According to PBEsol, SnTiS₂Te₂ (space group C2) has a unit cell volume (12 atoms) of 392.2 Å³ and a volume per atom of 32.69 Å³.
At the PBE level, hexagonal LaBr₃ (space group P6₃/m) shows a unit cell volume (Z = 2) of 258.1 Å³ and a volume per atom of 32.26 Å³.
According to SCAN, cesium thallium iodide (CsTlI₂) (space group P3̄m1) has a unit cell volume of 200.5 Å³, a number of formula units Z of 1 and a volume per atom of 50.12 Å³.
According to PET-OMAD-S (machine-learned potential), CaTe2 (space group I4/mcm) has a unit cell volume (12 atoms) of 357.7 Å³ and a volume per atom of 29.81 Å³.
According to r²SCAN, ScLiIn2 (space group P4/mmm) has a unit cell volume (Z = 1) of 84.34 Å³ and a volume per atom of 21.09 Å³.
At the r²SCAN level, cesium sodium yttrium chloride (Cs₂NaYCl₆) (space group I4/mmm) shows a unit cell volume of 617.0 Å³ and a number of atoms in the cell of 20.
According to HSE06, intermetallic MoWPt₈ (space group P4/m) has a unit cell volume of 150.3 Å³ and a number of formula units Z of 1.
According to r²SCAN, intermetallic LaYCu₄ (space group Immm) has a unit cell volume of 232.6 Å³ and a number of formula units Z of 2.
At the CHGNet 0.3.0 (machine-learned potential) level, intermetallic Li₃Ag₃Sn₂ (space group R3m) shows a unit cell volume (hexagonal axes, Z = 3) of 440.6 Å³.
According to SevenNet-0 (machine-learned potential), intermetallic Pd₅Pt (space group Cmmm) has a unit cell volume (Z = 2) of 185.8 Å³.
According to HSE06, ordered Mg₀.₅Cd₀.₂₅Zn₀.₂₅Se₀.₅S₀.₅ (space group C2) has a unit cell volume (16 atoms) of 388.9 Å³.
At the PBEsol level, Rh₂LaB₂C (space group I4/mmm) shows a unit cell volume (12 atoms) of 152.4 Å³.
At the PBEsol level, gallium germanide (GaGe₅) (space group P6̄m2) shows a unit cell volume of 109.4 Å³ and a number of atoms in the cell of 6.
At the r2SCAN+rVV10 level, WIr2Cu (space group I4/mmm) shows a unit cell volume (8 atoms) of 110.8 Å³.
According to r2SCAN+rVV10, intermetallic LiPt₂Al (space group Fm3̄m) has a unit cell volume of 210.2 Å³ and a number of atoms in the cell of 16.
At the rev-vdW-DF2 level, zirconium platinum selenide (Zr₃Pt₂Se₁₀) (space group C2/m) shows a unit cell volume (30 atoms) of 722.9 Å³.
At the SOGGA level, MgV2Se4 (space group C2/m) shows a unit cell volume of 254.9 Å³ and a number of formula units Z of 2.
At the HSE06 level, intermetallic CrRh (space group Pmma) shows a unit cell volume (4 atoms) of 49.33 Å³ and a volume per atom of 12.33 Å³.
At the r²SCAN level, Ti2Ge (space group P4/nmm) shows a unit cell volume of 97.45 Å³, a number of atoms in the cell of 6 and a volume per atom of 16.24 Å³.
At the SevenNet-0 (machine-learned potential) level, Mg2ZrTiO6 (space group C2/m) shows a unit cell volume (20 atoms) of 226.2 Å³.
At the r2SCAN+rVV10 level, lead oxide (PbO) (space group Pmn2₁) shows a unit cell volume of 74.87 Å³ and a number of atoms in the cell of 4.
At the LDA level, SiC (space group Pnnm) shows a unit cell volume (8 atoms) of 85.46 Å³.
According to LDA, calcium lead titanium oxide (CaPbTi₂O₆) (space group P4/mmm) has a unit cell volume (10 atoms) of 114.0 Å³ and a volume per atom of 11.40 Å³.
According to PBEsol, ordered Al₀.₇₅Ga₀.₂₅O (space group P1) has a unit cell volume of 119.0 Å³ and a number of atoms in the cell of 8.
According to r²SCAN, chromium hafnium sulfide (CrHfS₃) (space group Pna2₁) has a unit cell volume (20 atoms) of 387.6 Å³ and a volume per atom of 19.38 Å³.
At the r²SCAN level, Ti₃Hf₂SiAs₂ (space group Cmcm) shows a unit cell volume (Z = 4) of 532.5 Å³.
According to PET-OMat-S (machine-learned potential), LaBa₂SbO₆ (space group C2/m) has a unit cell volume (Z = 2) of 332.0 Å³.
At the r²SCAN level, HfCu4Zn4 (space group I4/mmm) shows a unit cell volume (Z = 2) of 247.3 Å³.
At the r²SCAN level, Fe₂ThGeC (space group Cmcm) shows a unit cell volume (Z = 4) of 309.0 Å³.
According to PBEsol, intermetallic TiCu₂ (space group P6₃/mmc) has a unit cell volume (12 atoms) of 157.6 Å³.
At the r²SCAN level, intermetallic PdNi₂AgSn₂ (space group Cmmm) shows a unit cell volume (Z = 2) of 213.9 Å³ and a volume per atom of 17.83 Å³.
According to GFN1-xTB (tight binding), Ga5P3As2 (space group R3m) has a unit cell volume (hexagonal axes) of 691.5 Å³, a number of formula units Z of 3 and a volume per atom of 23.05 Å³.